First-principles data

* Ca$_{3}$SnSe$_{4}$ (Cmmm, orthorhombic): r²SCAN unit cell volume (16 atoms) 428.6 Å³
* Li2MgCdAs2 (P-4m2): DFT-LDA unit cell volume 114.3 Å³, number of formula units Z 1
* Mn$_{2}$TaSi (Fm$\bar{3}$m, cubic): r²SCAN unit cell volume 198.1 Å³, number of atoms in the cell 16
* C$_{9}$H$_{13}$N$_{4}$NdO$_{9}$ (P$\bar{1}$, triclinic): r2SCAN+rVV10 unit cell volume (72 atoms) 640.1 Å³
* CaHf$_{2}$Rh$_{3}$ (P4/mmm, tetragonal): r²SCAN unit cell volume (6 atoms) 110.2 Å³, volume per atom 18.37 Å³
* La$_{2}$ZnNiS$_{6}$ (P2$_{1}$, monoclinic): r2SCAN+rVV10 unit cell volume 406.6 Å³, number of formula units Z 2
* BaPbCl$_{4}$ (P4/mmm, tetragonal): PET-OMat-S (machine-learned potential) unit cell volume (Z = 1) 189.1 Å³, volume per atom 31.52 Å³
* FeClF$_{6}$ (P2$_{1}$, monoclinic): r2SCAN+U+rVV10 unit cell volume (16 atoms) 228.0 Å³
* Mg2Cd2S3Se (Pmm2): MACE-MPA-0 (machine-learned potential) unit cell volume 205.1 Å³, number of atoms in the cell 8
* Zn2PN3 (Cmc21): r2SCAN+rVV10 unit cell volume (24 atoms) 248.9 Å³
* BaCuPF (P4/nmm, tetragonal): r²SCAN unit cell volume (Z = 2) 154.7 Å³
* Ta$_{4}$InGa (C2/m, monoclinic): GGA-PBEsol unit cell volume 212.3 Å³, number of formula units Z 2, volume per atom 17.69 Å³
* Cu$_{2}$GaBSe$_{4}$ (I$\bar{4}$, tetragonal): HSE unit cell volume (16 atoms) 312.3 Å³
* Ba$_{4}$PBr$_{5}$ (Immm, orthorhombic): PET-OMat-S (machine-learned potential) unit cell volume (Z = 2) 825.1 Å³
* PdCo$_{3}$Si$_{4}$ (R3, rhombohedral): GGA-PBEsol unit cell volume (hexagonal axes) 272.7 Å³, number of atoms in the cell 24
* Si2H7NS (Cc): rVV10 unit cell volume (44 atoms) 539.1 Å³, volume per atom 12.25 Å³
* Ga$_{4}$AlN$_{2}$Sb$_{3}$ (R3m, rhombohedral): PET-OMat-S (machine-learned potential) unit cell volume (hexagonal axes) 663.5 Å³, number of atoms in the cell 30
* Cu$_{2}$GeBr$_{4}$ (Cmmm, orthorhombic): r2SCAN+rVV10 unit cell volume (14 atoms) 354.8 Å³
* simple cubic germanium (Pm$\bar{3}$m, cubic): DFT-LDA unit cell volume 18.49 Å³, number of atoms in the cell 1
* PdAsS (Pbcn, orthorhombic): r2SCAN+rVV10 unit cell volume (Z = 8) 472.3 Å³, volume per atom 19.68 Å³
* Rh$_{4}$Al (I4/m, tetragonal): r²SCAN unit cell volume 136.8 Å³, number of formula units Z 2
* HfTeS$_{4}$ (C2/m, monoclinic): optB88-vdW unit cell volume 285.2 Å³, number of atoms in the cell 12
* SnGeSeTe (R3m, rhombohedral): DFT-LDA unit cell volume (hexagonal axes) 317.1 Å³, number of formula units Z 3
* InAlSb2 (P3m1): PET-MAD-S 1.6 (machine-learned potential) unit cell volume 128.5 Å³, number of atoms in the cell 4, volume per atom 32.13 Å³